Computed values

HSE predicts that V_Sn^0 in MgLaSn in I4/mmm (30-site supercell, all Δμ = 0 relative to the elemental phases) (remark: doubtful: it includes the strain energy of another functional's geometry) has an energy of formation of 2.7 eV. r²SCAN predicts that V_Eu^0 in EuZn5 in P6/mmm (europium chemical potential at its upper limit) has an energy of formation of 2.7 eV. LDA predicts that V_Ca^0 in CaAgBi in Cmc2_1 (24-site supercell, all Δμ = 0 relative to the elemental phases) (remark: doubtful: it includes the strain energy of another functional's geometry) has an energy of formation of 2.9 eV. TM gives P_N^0 (site 1 of 2) in Ga6N2P3As in P3m1 (36-site supercell, all Δμ = 0 relative to the elemental phases) (remark: doubtful: it includes the strain energy of another functional's geometry) an energy of formation of -1.0 eV. HSE06+D3(BJ) predicts that a neutral Li interstitial in Mo4S5SeTe2 in Pm (24-atom cell, from the pure elements) (remark: doubtful: it includes the strain energy of another functional's geometry) has an energy of formation of -1.2 eV. r2SCAN+rVV10 gives a neutral In vacancy in In4SbAs3 in P-43m (In-rich) an energy of formation of 3.2 eV. vdW-DF3-opt2 gives V_Te^0 in Y4GaTeSe2 in P2/m (32-site supercell, all Δμ = 0 relative to the elemental phases) (remark: doubtful: it includes the strain energy of another functional's geometry) an energy of formation of 3.6 eV. r²SCAN predicts that a neutral Pt vacancy (site 3 of 3) in La2ScPt4Al3 in P-4m2 (30-atom cell, from the pure elements) has an energy of formation of 3.5 eV.